Within SCAN, Ba₆LaO₇ (I4/mmm) is found to have a net magnetization of 0.00 μB/atom.

NaSiH3 (Pnma) was studied in r2SCAN, where its ΔE_hull equals 28 meV/atom, its atomisation energy per atom equals 2.65 eV per atom and its mass density equals 1.41 g/cc.

Within vdW-DF3-opt2, SnAu₂SbBi₂ (Cm) is found to have a calculated band gap of 0.00 eV.

AgZnBeAlSe₄(110) surface (I4̄) was studied in r2SCAN, where its surface formation energy equals 0.59 J m⁻².

Li3UN3 (Pm-3m) was studied in r2SCAN, where its energy separation ΔE to the next valence band equals 0.00 eV.

Within r2SCAN, LaRhAu (Pmma) is found to have a real part of the dielectric function at 633 nm of 9.1 and an optical dielectric constant (imaginary part, 633 nm) of 25.

Within HSE06+SOC, holes in LaY2N3 (C2/m) is found to have a (S²σ/τ)_max at T = 300 K of 29 ×10¹⁰ W/(m K² s), a (S²σ/τ)_max at T = 600 K of 86 ×10¹⁰ W/(m K² s) and a (S²σ/τ)_max at T = 900 K of 130 ×10¹⁰ W/(m K² s).

Within r2SCAN, MgZr₄S₈ (C2/m) is found to have a n(Zr 4d) per atom summed over filled states of 2.7, a n(S 3p) per atom summed over filled states of 4.7 and a sulfur 3p band centre (filled states only, Fermi level at zero) of -4.02 eV.

Al vacancy in GaAl4P5 (Imm2) (site 4d at 0 0.4 0) was studied in r2SCAN with HSE06 band edges (remark: further charges may be stable), where its no-phonon line energy for electron trapping by the defect in charge state +3 equals 1.37 eV, its E_rel (e⁻ capture at q = +3) equals 0.34 eV, its mean energy of the phonons coupled to electron capture by a center of charge +3 equals 17 meV and its emission peak energy for radiative electron capture in charge state +3 equals 1.03 eV.

Within r2SCAN, Li2BeCl4 (Pnma) is found to have a r2SCAN high-frequency relative permittivity of 2.73.

Hole-type charge carriers in alpha-tungsten(VI) oxide (P4/ncc) was studied in HSE06+SOC, where its 300 K Seebeck coefficient when doped to 1e+18 carriers per cubic centimeter equals 793 μV K⁻¹, its 300 K Seebeck coefficient when doped to 1e+19 carriers per cubic centimeter equals 594 μV K⁻¹, its 300 K Seebeck coefficient when doped to 1e+20 carriers per cubic centimeter equals 397 μV K⁻¹ and its 300 K Seebeck coefficient when doped to 1e+21 carriers per cubic centimeter equals 206 μV K⁻¹.

Ba3Nb2O7 (I4/mmm) was studied in r2SCAN, where its barium phonon band centre equals 105 cm^-1, its niobium phonon band centre equals 244 cm^-1 and its oxygen phonon band centre equals 375 cm^-1.

La₆Mg₂₃Sb (Fm3̄m) was studied in r2SCAN (remark: metallic, and in good metals electrons carry most of the heat), where its K/G equals 1.72, its longitudinal wave speed c_L equals 4.71 km s⁻¹, its shear sound velocity equals 2.70 km s⁻¹, its mean sound velocity v_m equals 3.00 km s⁻¹, its Debye characteristic temperature equals 299 K and its minimum lattice thermal conductivity equals 0.63 W/m·K.

As measured, Fe2TiO4 (ulvospinel, Fd-3m) has a formation enthalpy of -1488.5 kJ/mol (298 K). Within r2SCAN+U, Fe2TiO4 (C2/c) is found to have a ΔE_f of -2.24 eV per atom.

NaBNH₅ (sodium amidoborane) (Pbca) was studied in r2SCAN+rVV10, where its electron effective mass along the b axis equals 0.66 mₑ, its m_e* along c equals 0.72 mₑ and its conduction-band effective mass along a equals 0.82 mₑ.

Li2Sn5 (P4/mbm) was studied in r2SCAN, where its reflectivity (450 nm) equals 88 %, its reflectivity (550 nm) equals 88 %, its reflectivity (633 nm) equals 87 % and its reflectivity (650 nm) equals 87 %.